First-principles data

Q: What does r2SCAN with HSE06 band edges give for RuO2 on BP(001) (remark: this method failed a lab check: a barrier's change between two contacts on one III–V crystal; this method failed a lab check: a barrier's change between two nitrides or other such compounds on Si or Ge)?
A: The Schottky barrier height for electrons is 1.38 eV and the Schottky barrier height for holes is 0.57 eV.

Q: What does r2SCAN+rVV10 with HSE06 band edges give for Pmmn Ag3Sn(001) on P42/mnm NiF2(100) (remark: this method failed a lab check: a barrier's change between two metals on one substrate)?
A: The Schottky barrier height for electrons is 1.76 eV and the Schottky barrier height for holes is 4.23 eV.